Simulation summary

We ran HSE06 on LaYTe2F2 [#10] and found that its average distance d_avg from La to the 6 nearest atoms is 2.831 Å and its average distance d_avg from Y to the 6 nearest atoms is 2.738 Å. When the Fe-Ga pair (Fe_Ga–Ga_i) in GaN is calculated with r²SCAN (remark: Fe_Ga–Ga_i(+3) has rearranged away from the named sites), the complex binding energy for Fe_Ga^× + Ga_i^••• -> (Fe_Ga–Ga_i)^••• (positive if bound) is 1.56 eV. We ran r²SCAN on TiMo8 [#139] and found that its ρ × λ (worst axis) is 10.5 ×10⁻¹⁶ Ω m². We ran r²SCAN on InGeTe2 [#166] (+1% uniaxial strain along [1-100]) and found that its theoretical band gap is 0.00 eV. We ran HSE06 + SOC on conduction electrons in TlPO3 [#14] and found that its peak thermoelectric power factor per relaxation time at 300 K is 6.7 ×10¹⁰ W/(m K² s), its peak thermoelectric power factor per relaxation time at 600 K is 15 ×10¹⁰ W/(m K² s) and its peak thermoelectric power factor per relaxation time at 900 K is 22 ×10¹⁰ W/(m K² s). When CsTlMn2Br6 [#15] is calculated with r2SCAN+U+rVV10, the formation energy relative to the convex hull is 96 meV per atom, the theoretical density is 4.37 g/cm³ and the ΔEf with SOC is -1.285 eV/atom. When Tl3CeCl7 [Cm] is calculated with r2SCAN+rVV10, the cell volume per atom is 29.5 Å^3/atom. We ran r2SCAN+rVV10 on YPSe3S [#2] and found that its principal EFG component Vzz at the Y site is -2.48 ×10²¹ V/m², its quadrupole asymmetry parameter for yttrium is 0.99, its principal EFG component Vzz at the P site is -1.66 ×10²¹ V/m², its quadrupole asymmetry parameter for phosphorus is 0.44, its principal EFG component Vzz at the S site is 17.5 ×10²¹ V/m² and its quadrupole asymmetry parameter for sulfur is 0.08.